Simulation summary

## NbTaP2 (space group Pc)
PET-OMAD-S (machine-learned potential) results
unit cell volume: 124.1 Å³
number of atoms in the cell: 8

## ZnCd2MgTe4 (space group Pmm2)
AM05 results
unit cell volume: 260.2 Å³
number of formula units Z: 1
volume per atom: 32.52 Å³

## TlPbTmCl6 (space group P-31c)
r2SCAN+rVV10 results
volume of the unit cell: 574.2 Å³
number of formula units Z: 2

## Ga2CaSb2 (space group R-3m)
PET-OMat-S (machine-learned potential) results
unit-cell volume (hexagonal axes, Z = 3): 433.5 Å³